tellurobismuthite (bismuth telluride) / r²SCAN + spin-orbit coupling (remark: The undoped crystal's own electrons and holes change the coefficient by 10 μV/K or more up to 10¹⁹ per cm³ at 300 K, up to 10²⁰ at 600 K and up to 10²⁰ at 900 K, and the second set's often at heavier doping and lower temperature too. Those values hang on the gap, and on giving electrons and holes the same relaxation time. r2SCAN usually makes a gap too narrow. HSE06 gives these bands a gap of 0.09 eV) / intrinsic thermopower at 300 K 33 μV K⁻¹ / intrinsic thermopower at 600 K 13 μV K⁻¹
magnesium antimonate [#162] / r2SCAN / shear modulus G 70 GPa / E 179 GPa
Ti2CrCN2 [Fmm2], at 8 GPa / r²SCAN+rVV10 / DOS near E_F (about ±0.4 eV) 0.260 states/eV per atom / maximum local spin moment 2.231 Bohr magnetons
Al₃Hf₂Sc₃ [#71] / r2SCAN / Sc 3d contribution to N(E_F) in states per eV per Sc atom 0.57 / Hf 5d contribution to N(E_F) in states per eV per Hf atom 0.88 / Al 3p contribution to N(E_F) in states per eV per Al atom 0.19
AlLa₂Se [#63] / r²SCAN+rVV10 / La 5d contribution to N(E_F) in states per eV per La atom 0.81 / La 4f contribution to N(E_F) in states per eV per La atom 0.082 / Al 3p contribution to N(E_F) in states per eV per Al atom 0.43 / Se 4p contribution to N(E_F) in states per eV per Se atom 0.036
Cl₂F₂Rb₂Zn [#139] / r2SCAN / main component V_zz of the EFG tensor at Rb 3.45 ×10²¹ V/m² / asymmetry parameter of the electric field gradient at Rb 0.00 / absolute value of eQV_zz/h at the rubidium nucleus 11.1 MHz / highest NQR transition frequency for Rb 5.56 MHz / main component V_zz of the EFG tensor at Zn -5.60 ×10²¹ V/m² / asymmetry parameter of the electric field gradient at Zn 0.00
HfZrO4 [Pc], Sc on Hf's site next to interstitial H, an ordered alloy / HSE06 (remark: shallow levels aren't counted) / highest charge state in which the defect is stable 1 e / min. stable charge state -2 e
β-AlIn₀.₂₅Ga₀.₇₅O₃/β-Ga₂O₃, pseudomorphic on β-AlIn₀.₂₅Ga₀.₇₅O₃(2̄01) / a dielectric-dependent hybrid + spin-orbit coupling / conduction band offset E_c(β-Ga₂O₃) − E_c(β-AlIn₀.₂₅Ga₀.₇₅O₃) -0.644 eV / calculated bandgap of β-AlIn₀.₂₅Ga₀.₇₅O₃ 5.769 eV / calculated bandgap of β-Ga₂O₃ 5.101 eV